DFT results

| Crystal | Symmetry | Functional | Magnetic moment [μB/formula unit] |
|---|---|---|---|
| trigonal Hf2N | P-3m1 | r2SCAN | 0.00 |
| K2HgSnTe4 | I-42m | r2SCAN | 0.00 |